Computed values

AlB5N6 (space group Amm2, no. 38)
functional: PBE+D3(BJ)
unit cell volume (Z = 2): 235.9 Å³
volume per atom: 9.830 Å³

RbCuZnS2 (space group Cmme)
functional: TM
unit cell volume (Z = 4): 437.8 Å³
volume per atom: 21.89 Å³

Nb12As3P (space group Fm-3, no. 202)
functional: PET-MAD-S 1.6 (machine-learned potential)
volume of the conventional unit cell: 1069 Å³
number of atoms in the cell: 64

CaMg2Bi2 (space group P-3m1, no. 164)
functional: r2SCAN meta-GGA
volume of the conventional unit cell: 150.6 Å³
number of atoms in the cell: 5